Computed values

monoclinic Ba3CuPtO6 [C2/c, #15]
functional: hybrid DFT (HSE06)
highest Cu on-site moment magnitude within atom-centered spheres: 0.71 μB

tetragonal CrNbVO6 [P42nm, #102]
functional: hybrid DFT (HSE06)
highest Cr on-site moment magnitude within atom-centered spheres: 2.43 μB
highest V on-site moment magnitude within atom-centered spheres: 0.85 μB